| compound | symmetry | system | functional | remark | result |
|---|---|---|---|---|---|
| ZrTe$_{3}$(001) (P2$_{1}$/m) deposited on HfO$_{2}$(111) (P2$_{1}$/c) | - | - | r2SCAN+rVV10 with HSE06 band edges | this method failed a lab check: a barrier's change between two metals on one substrate | electron barrier 3.28 eV; hole barrier 2.39 eV |
| CeNdO2Br2 | P4mm | - | r2SCAN+rVV10 | 4f levels left out | calculated band gap 0.60 eV |
| PbClI | P3m1 | - | r2SCAN+rVV10 | - | calculated smallest direct gap 2.986 eV |
| NaLiCoBr4 | I-4 | - | r2SCAN+U+rVV10 | - | electrons per atom (filled shells, Co 3d) 7.3; band centre from the valence band top (filled shells, Co 3d) -3.16 eV; electrons per atom (filled shells, Br 4p) 5.6; band centre from the valence band top (filled shells, Br 4p) -1.47 eV |
| Ba$_{2}$GdBiO$_{6}$ (barium gadolinium bismuth oxide) | C2/m | - | DFT (r2SCAN) | - | sizes of spin moments (with spin-orbit coupling, Gd) 6.80 μB |
| Sc$_{6}$RhP$_{2}$ (scandium rhodium phosphide) | P$\bar{6}$2m | - | PBEsol+DMFT | - | largest lasting moment of a d shell in the paramagnet 0.034 μB; largest instantaneous moment of a d shell 1.203 μB; mass enhancement of the quasiparticles 1.005 |
| InCrSbO6 | P42nm | - | r2SCAN+U | - | mean phonon frequency (In) 180 cm-1; mean phonon frequency (Cr) 322 cm-1; mean phonon frequency (Sb) 226 cm-1; mean phonon frequency (O) 455 cm-1 |
| La-Zn-Ga compound La$_{6}$Zn$_{2}$Ga | Fmmm | - | DFT (r2SCAN) | - | elastic constant (C44) 30.6 GPa; elastic constant (C55) 20.0 GPa; elastic constant (C66) 30.8 GPa |
| BiScOS$_{2}$ | P4/nmm | - | MACE-MPA-0 (machine-learned potential) | - | formation energy -1.44 eV/atom |
| AuI(001) (P4$_{2}$/ncm)/InP(110) (F$\bar{4}$3m) junction, lattice match 2 | - | - | r2SCAN+rVV10 | - | work of separation 0.201 J/m²; shortest distance across 3.43 Å; interface dipole -0.203 eV |
| Cs3VO(CO3)(O2)2 | Cm | at 300 K | DFT (r2SCAN) | - | cubic forces at classical thermal displacements percent of harmonic 16 |
| Ca-Mg-Pt compound Ca$_{2}$MgPt$_{2}$ | C2/c | - | DFT (r2SCAN) | - | quadrupole coupling size (Mg) 12.8 MHz; highest NQR line (Mg) 3.76 MHz |